* Hf2CuSi2 (C2/m): r²SCAN mean Bader charge (Hf) 1.42 e, mean Bader charge (Cu) -0.69 e, mean Bader charge (Si) -1.08 e
* FeRuIr4 (Pmmm): r²SCAN elastic constant (C11) 624 GPa, elastic constant (C12) 226 GPa, elastic constant (C13) 133 GPa, elastic constant (C22) 508 GPa, elastic constant (C23) 232 GPa, elastic constant (C33) 594 GPa
* trigonal InTe2 (P-3m1), +1% biaxial strain in the (10-10) plane: r²SCAN lattice constant c 5.679 Å, density 6.608 g/cm³, mean distance to the nearest neighbour 2.992 Å, shortest distance from Te to its first shell of neighbours 2.992 Å, longest distance from Te to its first shell of neighbours 3.465 Å, strain normal to the (10-10) plane -0.899 %
* triclinic CoGeMoSe6 (P1): r2SCAN+rVV10 density 5.76 g/cm³, energy above competing phases 53 meV/atom, cohesive energy 3.89 eV/atom, states at Fermi level 0.18 per eV per atom
* trigonal platinum monoboride (PtB) (P-3m1): r²SCAN resistivity at 300 K 12 μΩ cm
* tetragonal MgTi2FeIr2Ga2 (P-4m2): r²SCAN resistivity times mean free path along worst axis 24.4 ×10⁻¹⁶ Ω m²
* AlN (F-43m): full matrix elements in PBEsol, on HSE06's bands hole mobility from full matrix elements 26 cm²/(V s)
* rhombohedral Fe5Co3 (R-3m): r²SCAN net magnetic moment 2.4 μB per atom
* cubic Ba3Ru4Ga4 (I-43m): r²SCAN electrons per atom (filled shells, Ga 4p) 2.3, band centre from the Fermi level (filled shells, Ga 4p) -1.98 eV
* Sr2AuSb (Fm-3m): r2SCAN+rVV10 and r2SCAN mean longitudinal polar phonon 18 meV
* monoclinic germanium phosphide, at 300 K: r2SCAN+rVV10 frequency below which heat is carried in 100 nm grains (50%) 91 cm-1, frequency below which heat is carried in 100 nm grains (90%) 153 cm-1
* phosphorene monolayer contacted by PdTe2: r2SCAN+rVV10 with HSE06 band edges (remark: this method failed a lab check: a barrier's change between two contacts, against spectra) electron barrier 0.797 eV, hole barrier 0.72 eV
* monoclinic In2Al3BAs6 (Cm), Ge atom occupying an In lattice site (Ge_In) (site 2 of 2), 1 in 6: HSE06 (remark: doubtful: it includes the strain energy of another functional's geometry) substitution energy 1.1 eV
* Co3Sn2 (R-3m): r²SCAN resistivity times mean free path along worst axis 18.4 ×10⁻¹⁶ Ω m², spin polarisation of current 76 %
* monoclinic AlICl6 (P21), Mg atom occupying an Al lattice site (Mg_Al): r2SCAN+rVV10 with HSE06 band edges zero phonon line (electron capture at charge 0) 1.84 eV, relaxation energy (electron capture at charge 0) 1.34 eV, mean phonon energy (electron capture at charge 0) 21 meV, lower bound on the Huang Rhys factor (electron capture at charge 0) 63.6, classical barrier to nonradiative capture (electron capture at charge 0) 0.05 eV
* RhTe(10-10) on top of ScAlN2(110) [wurtzite (10-10)]: r2SCAN+rVV10 (remark: this method failed a lab check: work of separation) work of separation 0.880 J/m²
* Ag2CuPdCl6 (P1): HSE06 theoretical band gap 1.8 eV
* rhombohedral Sc2Co3Al (R-3m), neutral Co on the Al site (Co_Al), 24-atom cell: PBEsol+DMFT largest lasting moment of a d shell in the paramagnet 0.313 μB, largest instantaneous moment of a d shell 1.489 μB
* glassy Zr0.53Hf0.47Ox: r2SCAN+rVV10 (remark: a learned potential made the glass; this method failed its lab check; its conductivities tend to be low) Allen-Feldman thermal conductivity (100 K) 0.436 W/(m K), Allen-Feldman thermal conductivity (150 K) 0.620 W/(m K), Allen-Feldman thermal conductivity (200 K) 0.757 W/(m K), Allen-Feldman thermal conductivity (250 K) 0.855 W/(m K), Allen-Feldman thermal conductivity (400 K) 1.01 W/(m K), Allen-Feldman thermal conductivity (500 K) 1.06 W/(m K)
* CrO2(100) on top of tetragonal GeO2(100): r2SCAN+rVV10 (remark: this method failed a lab check: work of separation) work of separation 2.92 J/m²
* triclinic MnGeO (P1): r²SCAN elastic constant (C11) 170 GPa, elastic constant (C12) 57.0 GPa, elastic constant (C13) 21.0 GPa, elastic constant (C22) 133 GPa, elastic constant (C23) 48.9 GPa, elastic constant (C33) 81.3 GPa
* monoclinic HfZrO4(102) [ferroelectric hafnia (210)] on top of CuGaS2(101): r2SCAN+rVV10 work of separation 1.02 J/m², shortest distance across 1.92 Å, interface dipole -1.47 eV
* tetragonal FeNi2Ir (P4/mmm): r²SCAN reflectance (450 nm) 64 %, reflectance (550 nm) 67 %, reflectance (633 nm) 66 %, reflectance (650 nm) 66 %
* tetragonal IrTaO4 (I41md): r²SCAN formation energy -2.1 eV per atom